We ran AM05 on BiLa4SbSe2 (P2/m, monoclinic) (remark: doubtful: it includes the strain energy of another functional's geometry) and found that its E_f is -1.55 eV/atom.